DFT results

r²SCAN run on Li8CeC (C2/m) finished: conventional cell volume (80 atoms) = 1649 Å³
r²SCAN run on Hf10VSnSb4 (I422) finished: conventional cell volume (32 atoms) = 679.4 Å³
rVV10 run on BiSb3P4S4 (P1) finished: conventional cell volume = 326.2 Å³, number of formula units Z = 1
PBE+D3(BJ) run on Re2Se3Te (P3m1) finished: conventional cell volume = 122.5 Å³, number of formula units Z = 1, volume per atom = 20.41 Å³
r²SCAN+D3(BJ) run on Ag6N2O6SeS (R3) finished: conventional cell volume (hexagonal axes) = 680.4 Å³, number of formula units Z = 3
r²SCAN run on ZnSnBi2 (Pmmn) finished: conventional cell volume = 220.0 Å³, number of atoms in the cell = 8
HISS run on VCu3 (Pm-3m) finished: conventional cell volume = 53.91 Å³, number of atoms in the cell = 4
r²SCAN+rVV10 run on orthorhombic germanium monoselenide finished: conventional cell volume (8 atoms) = 187.6 Å³, volume per atom = 23.45 Å³